First-principles data

BSE on r²SCAN run on AsN₉ [P2₁/c] finished: linear dichroism at the N 1s absorption edge = 17.09 Mb, Bethe-Salpeter exciton binding energy E_b of the first N 1s absorption peak = 4.5 eV
GGA-PBEsol run on Ti₂NiGa [P4/mmm], in the Sc₂NiGa lattice finished: magnetic moment per atom = 0.23 μB/atom